Computed values

r²SCAN gives ScCrN2 [#166] (600 K) a median mean free path (MFP) of heat-conducting phonons of 30 nm, a v_median of heat-carrying phonons of 5.0 km s⁻¹ and a median relaxation time τ of the heat carriers of 5.9 ps.
r2SCAN+U gives Ba2FeTaO6 [#225] (300 K) a median mean free path (MFP) of heat-conducting phonons of 16 nm, a v_median of heat-carrying phonons of 2.9 km s⁻¹ and a median relaxation time τ of the heat carriers of 7.1 ps.